DFT results

EuPd2Ge (#62) by r²SCAN => energy above hull (E_hull) 0.0 meV per atom, E_coh per atom 4.36 eV/atom, density of states at the Fermi energy 0.92 per eV per atom, unrenormalized Sommerfeld coefficient γ_0 8.72 mJ/(mol K²), density ρ 9.42 g/cm3
CdI2-type VTe2, ε_biax = -4.5% in the (0001) plane, all other strains zero by PBEsol+DMFT => electronic specific-heat coefficient γ 12.546 mJ/(mol K²)
Na4Pu3HfTe8 (#166) by r²SCAN+rVV10 => energy above hull (E_hull) 6 meV per atom, E_coh per atom 3.92 eV/atom, density of states at the Fermi energy 0.53 per eV per atom, unrenormalized Sommerfeld coefficient γ_0 20.0 mJ/(mol K²), density ρ 6.68 g/cm3, formation enthalpy with spin-orbit coupling -1.243 eV/atom
RbMnF4 (P21/c) by r²SCAN+U => heat capacity C_v at 50 K 37.2 J/(mol K), heat capacity C_v at 100 K 75.0 J/(mol K), heat capacity C_v at 200 K 112.8 J/(mol K), heat capacity C_v at 298 K 129.0 J/(mol K), heat capacity C_v at 600 K 143.4 J/(mol K), heat capacity C_v at 1000 K 147.6 J/(mol K)
HgMnSbI6 (#149) by r²SCAN+U+rVV10 => energy above hull (E_hull) 102 meV per atom, density of states at the Fermi energy 0.27 per eV per atom, unrenormalized Sommerfeld coefficient γ_0 5.67 mJ/(mol K²), density ρ 5.50 g/cm3, formation enthalpy with spin-orbit coupling -0.391 eV/atom
Y3Ag4Sn2Si2 (#71) by r²SCAN => energy above hull (E_hull) 7 meV per atom, E_coh per atom 4.16 eV/atom, density of states at the Fermi energy 0.23 per eV per atom, unrenormalized Sommerfeld coefficient γ_0 5.9 mJ/(mol K²), density ρ 7.04 g/cm3, formation enthalpy with spin-orbit coupling -0.549 eV/atom
Ba2YPoO6 (#148) by r²SCAN => energy above hull (E_hull) 0.0 meV per atom, E_coh per atom 5.34 eV/atom, density of states at the Fermi energy 0.20 per eV per atom, unrenormalized Sommerfeld coefficient γ_0 4.6 mJ/(mol K²), density ρ 6.81 g/cm3, formation enthalpy with spin-orbit coupling -2.528 eV/atom
MnSbO4 (#65) by r²SCAN+U => S_vib at 50 K 4.2 J/(mol K), S_vib at 100 K 19.8 J/(mol K), S_vib at 200 K 60.6 J/(mol K), S_vib at 298 K 99.0 J/(mol K), S_vib at 600 K 186.0 J/(mol K), S_vib at 1000 K 258.0 J/(mol K)
amorphous Ta59La41 oxide by r²SCAN+rVV10 (remark: a learned potential made the glass) => vibrational contribution to the entropy at 300 K 2.68 k_B per atom, zero-point energy 64.9 meV per atom
Ba2RhPt3In4 (P-4m2) by r²SCAN => energy above hull (E_hull) 29 meV per atom, E_coh per atom 4.35 eV/atom, density of states at the Fermi energy 0.53 per eV per atom, unrenormalized Sommerfeld coefficient γ_0 12.6 mJ/(mol K²), density ρ 9.76 g/cm3, formation enthalpy with spin-orbit coupling -0.707 eV/atom
ZnAl2TeSe3 (#1) by r²SCAN+rVV10 => S_vib at 50 K 31.5 J/(mol K), S_vib at 100 K 86.1 J/(mol K), S_vib at 200 K 173.6 J/(mol K), S_vib at 298 K 235.2 J/(mol K), S_vib at 600 K 351.4 J/(mol K), S_vib at 1000 K 439.6 J/(mol K)
SrPt2GeSi (#129) by r²SCAN => energy above hull (E_hull) 20 meV per atom, E_coh per atom 5.25 eV/atom, density of states at the Fermi energy 0.41 per eV per atom, unrenormalized Sommerfeld coefficient γ_0 4.80 mJ/(mol K²), density ρ 10.1 g/cm3, formation enthalpy with spin-orbit coupling -0.894 eV/atom
NaCo(SO4)F·2H2O (#11) by r²SCAN+U => S_vib at 50 K 20 J/(mol K), S_vib at 100 K 66 J/(mol K), S_vib at 200 K 155 J/(mol K), S_vib at 298 K 230 J/(mol K), S_vib at 600 K 399 J/(mol K), S_vib at 1000 K 545 J/(mol K)
Rh4Ge3As (#6) by r²SCAN => energy above hull (E_hull) 0.0 meV per atom, E_coh per atom 5.12 eV/atom, density of states at the Fermi energy 0.27 per eV per atom, unrenormalized Sommerfeld coefficient γ_0 5.12 mJ/(mol K²), density ρ 9.61 g/cm3
Ni2Se3 (#167), (10-11) surface plane, 5.0-Å-thick slab by PBEsol+DMFT => electronic specific-heat coefficient γ 8.495 mJ/(mol K²)
Mg2Ag3Ga (#65) by r²SCAN => energy above hull (E_hull) 26 meV per atom, E_coh per atom 2.61 eV/atom, density of states at the Fermi energy 0.23 per eV per atom, unrenormalized Sommerfeld coefficient γ_0 3.18 mJ/(mol K²), density ρ 7.02 g/cm3